* CaRhTeO6 [P312]: r2SCAN vibrational entropy at 50 K 9.0 J/(mol K), vibrational entropy at 100 K 36.0 J/(mol K), vibrational entropy at 200 K 99.9 J/(mol K), vibrational entropy at 298 K 158.4 J/(mol K), vibrational entropy at 600 K 290.7 J/(mol K), vibrational entropy at 1000 K 399.6 J/(mol K)
* Ba2MnTeSe2 [Pnma]: r²SCAN+rVV10 vibrational entropy at 50 K 43.8 J/(mol K), vibrational entropy at 100 K 112.2 J/(mol K), vibrational entropy at 200 K 203.4 J/(mol K), vibrational entropy at 298 K 260.4 J/(mol K), vibrational entropy at 600 K 363.6 J/(mol K), vibrational entropy at 1000 K 439.8 J/(mol K)